{"compound": "Ca₆SeTe₂S₃", "space_group": "C2, No. 5", "method": "r²SCAN", "conventional cell volume (24 atoms) [Å³]": 640.9, "volume per atom [Å³]": 26.71}
{"compound": "In₆GeS", "space_group": "P6̄m2, No. 187", "method": "MACE-MPA-0 (machine-learned potential)", "conventional cell volume (Z = 1) [Å³]": 248.2}
{"compound": "HfTaN₂", "space_group": "P6̄m2, No. 187", "method": "PET-OMAD-S (machine-learned potential)", "conventional cell volume [Å³]": 43.41, "number of atoms in the cell": 4}
{"compound": "SrMgSi", "space_group": "P4₂/mmc, No. 131", "method": "r²SCAN", "conventional cell volume (6 atoms) [Å³]": 180.0, "volume per atom [Å³]": 30.01}
{"compound": "NaBaYWO₆", "space_group": "F4̄3m, No. 216", "method": "HSE06", "conventional cell volume (40 atoms) [Å³]": 568.0, "volume per atom [Å³]": 14.20}
{"compound": "CaPdCu2", "space_group": "R3m", "method": "r²SCAN", "conventional cell volume (hexagonal axes) [Å³]": 224.0, "number of atoms in the cell": 12}
{"compound": "LuPt₅Si", "space_group": "P4/mmm, No. 123", "method": "r²SCAN", "conventional cell volume (7 atoms) [Å³]": 113.0}
{"compound": "K2CuTaS4", "space_group": "Fddd", "method": "r2SCAN+rVV10", "conventional cell volume (Z = 8) [Å³]": 1642}